DFT results

Compound & Symmetry & Case & Functional & Remark & Result \\
\hline
TaSc2Ru3 & P4/mmm & on the lattice of TaTi2Ru3 & WC & - & calculated electronic band gap 0.00 eV \\
NbFe$_4$Cu & #216 & - & r2SCAN & - & mean atomic volume 12.7 Å^3/atom \\
Ag$_3$(PF$_6$)Br$_2$ & #12 & - & r2SCAN shifted to the HSE06 gap & - & static refractive index n(0) 1.77; optical dielectric constant 3.12; refractive index at a wavelength of 589 nm 1.80; long-wavelength birefringence 0.096; Δn at 589 nm 0.109; Abbe number (ν$_d$) 30 \\
BiCrO$_3$ & #167 & - & r2SCAN+U & - & O 2p orbital occupancy per atom 5.0; DOS-weighted average of E − E$_{VBM}$ over occupied O 2p states -3.54 eV \\
HfNbRu$_2$ & #123 & - & r2SCAN & - & unscreened Drude plasma frequency ħω_p 5.15 eV; minimum Drude plasma frequency over polarization directions 4.99 eV; lowest volume plasmon energy E$_p$ 17.55 eV; solar absorptance of an opaque sample 42 %; light transmittance τ$_v$ of a 10 nm layer 16 %; hyperbolic window width 0.00 eV \\
KSc(C$_2$O$_4$)$_2$·2H$_2$O & #180 & - & r2SCAN+rVV10 & - & Sc quadrupolar coupling constant C$_Q$ (absolute value) 15.9 MHz; frequency of the uppermost Sc NQR line 3.40 MHz; hydrogen electric field gradient (V$_{zz}$) 3.88 ×10²¹ V/m²; (V$_{xx}$ − V$_{yy}$)/V$_{zz}$ at the H site 0.11; H quadrupolar coupling constant C$_Q$ (absolute value) 0.268 MHz; frequency of the uppermost H NQR line 0.209 MHz \\
Ga$_5$N$_2$P$_2$As & #5 & ordered, space group C2 & PET-OMat-S+D3(BJ) (machine-learned potential) & - & polycrystalline longitudinal sound velocity 5.876 km/s; v$_t$ (polycrystal) 3.314 km/s; Θ$_D$ (elastic) 429.3 K \\
film of Fm-3m CaO (100) on I4/mmm La$_2$O$_2$Te (101) & - & - & r2SCAN+rVV10 & - & work of separation 0.763 J/m^2; minimum interfacial distance 2.43 Å; interface dipole 0.110 eV \\
TiNbMoCo & F-43m & Ni substituting for Co, 1 in 8 & PBEsol & - & N(E) within ~0.4 eV of E$_F$ 0.773 states/eV per atom \\
4H-SiC & - & C-O pair ($\mathrm{C_{i}}$–$\mathrm{O_{i}}$) & HSE06 & - & pair binding energy (energy cost of separating the pair) for $\mathrm{C_{i}}$ (q = +2) + $\mathrm{O_{i}}$ (q = 0) ⇌ ($\mathrm{C_{i}}$-$\mathrm{O_{i}}$) (q = +2) 2.97 eV; pair binding energy (energy cost of separating the pair) for $\mathrm{C_{i}}$ (q = +1) + $\mathrm{O_{i}}$ (q = 0) ⇌ ($\mathrm{C_{i}}$-$\mathrm{O_{i}}$) (q = +1) 2.83 eV; pair binding energy (energy cost of separating the pair) for $\mathrm{C_{i}}$ (q = 0) + $\mathrm{O_{i}}$ (q = 0) ⇌ ($\mathrm{C_{i}}$-$\mathrm{O_{i}}$) (q = 0) 2.40 eV; pair binding energy (energy cost of separating the pair) for $\mathrm{C_{i}}$ (q = -1) + $\mathrm{O_{i}}$ (q = 0) ⇌ ($\mathrm{C_{i}}$-$\mathrm{O_{i}}$) (q = -1) 2.19 eV; pair binding energy (energy cost of separating the pair) for $\mathrm{C_{i}}$ (q = 0) + $\mathrm{O_{i}}$ (q = -2) ⇌ ($\mathrm{C_{i}}$-$\mathrm{O_{i}}$) (q = -2) 1.70 eV \\
K4AuBr3 & Cmmm & - & r2SCAN+rVV10 shifted to the HSE06 gap & - & energy at which direct absorption first reaches 1 per micrometre 3.77 eV; calculated E$_{onset}$ − E$_g$ 0.00 eV; energy at which direct absorption first reaches 10 per micrometre 3.97 eV; 589 nm absorption coefficient due to k-conserving transitions 0.00 per μm; maximum theoretical PV efficiency for a 0.5-micrometer-thick absorber (direct absorption only) 0.3 % \\
Ca$_2$Cu$_3$GaAl$_4$ & #115 & - & r2SCAN & - & elastic constant C$_{11}$ 131 GPa; elastic constant C$_{12}$ 30.1 GPa; elastic constant C$_{13}$ 64.1 GPa; elastic constant C$_{33}$ 104 GPa; elastic constant C$_{44}$ 26.7 GPa; elastic constant C$_{66}$ 35.5 GPa \\
Ba$_2$Au$_4$In$_3$Sb & #115 & - & r2SCAN & - & partial DOS of Ba 5d states at E$_F$ per eV and Ba atom 0.77; partial DOS of Au 5d states at E$_F$ per eV and Au atom 0.12; partial DOS of In 5s states at E$_F$ per eV and In atom 0.086; partial DOS of In 5p states at E$_F$ per eV and In atom 0.90; partial DOS of Sb 5s states at E$_F$ per eV and Sb atom 0.14; partial DOS of Sb 5p states at E$_F$ per eV and Sb atom 0.44 \\
Fd-3m ZnGa$_2$O$_4$ (110) on F-43m SiC (110) & - & - & r2SCAN+rVV10 with HSE06 band edges & - & valence band offset E$_v$(ZnGa$_2$O$_4$) − E$_v$(SiC) -1.67 eV; conduction band offset E$_c$(ZnGa$_2$O$_4$) − E$_c$(SiC) 0.529 eV \\
Ge$_3$SiO$_8$ & #154 & interstitial Ge & r2SCAN with HSE06 band edges & further charges may be stable & no-phonon line energy for hole trapping by the defect in charge state 0 3.16 eV; lattice reorganization energy λ (h⁺ capture, initial q = 0) 0.93 eV; mean phonon energy E$_{ph}$ for capture of a hole by the 0 charge state 64 meV; ΔE$_b$ (classical, nonradiative hole capture, q = 0) 1.35 eV; emission maximum assuming radiative hole capture by a center of charge 0 2.24 eV; spectral width of the emission at T = 300 K (h⁺ capture, initial q = 0) 0.62 eV \\
Pt$_3$Cu$_2$ & #166 & - & r2SCAN & - & ΔH$_f$ -0.15 eV atom⁻¹ \\
GeVSe$_4$ & #10 & - & r2SCAN+rVV10 & - & incompressibility K 24.3 GPa \\
CaCo2(PO4)2 & C2/c & - & HSE06 & - & calculated electronic band gap 4.42 eV \\
Tl$_2$U$_2$Se$_5$ & #64 & - & r2SCAN+rVV10 & - & thallium electric field gradient (V$_{zz}$) -8.26 ×10²¹ V/m²; (V$_{xx}$ − V$_{yy}$)/V$_{zz}$ at the Tl site 0.66 \\
InGaTe3 & P21/m & - & HSE06+D3(BJ) & - & calculated electronic band gap 0.48 eV \\
film of Fm-3m K$_2$Pt (110) on I-42d CuGaS$_2$ (110) & - & - & r2SCAN+rVV10 & - & work of separation 1.01 J/m^2; minimum interfacial distance 2.39 Å; interface dipole -2.47 eV \\
La$_7$SbBr$_{12}$ & #148 & - & r2SCAN+rVV10 & - & antimony electric field gradient (V$_{zz}$) 1.11 ×10²¹ V/m²; (V$_{xx}$ − V$_{yy}$)/V$_{zz}$ at the Sb site 0.00; Sb quadrupolar coupling constant C$_Q$ (absolute value) 14.6 MHz; frequency of the uppermost Sb NQR line 4.38 MHz \\
F-43m GaAs (110) on Pnma Na$_2$S$_5$ (110) & - & - & r2SCAN+rVV10 with HSE06 band edges & - & valence band offset E$_v$(GaAs) − E$_v$(Na$_2$S$_5$) 0.99 eV; conduction band offset E$_c$(GaAs) − E$_c$(Na$_2$S$_5$) -0.49 eV \\
CoRu$_2$Ga$_3$ & #123 & - & r2SCAN & - & reflectance (λ = 450 nm) 42 %; reflectance (λ = 550 nm) 41 %; reflectance (λ = 633 nm) 46 %; reflectance (λ = 650 nm) 47 % \\